## tetragonal TaGeBi in P4/nmm, no. 129
PET-OMat-S (machine-learned potential) results
lowest optical phonon frequency at Γ (imaginary shown as negative): 78.59 cm⁻¹

## monoclinic SnTeSe4 in C2/m, no. 12
r2SCAN+D3(BJ) results
lowest optical phonon frequency at Γ (imaginary shown as negative): 54.40 cm⁻¹

## hexagonal AlB2 (aluminum diboride) in P6/mmm, no. 191, uniaxial strain ∥ [11-20]: +1.2%
SG4 results
lowest optical phonon frequency at Γ (imaginary shown as negative): 295.1 cm⁻¹

## HfRhPt in Imm2
PET-OMAD-S (machine-learned potential) results
lowest optical phonon frequency at Γ (imaginary shown as negative): 100.0 cm⁻¹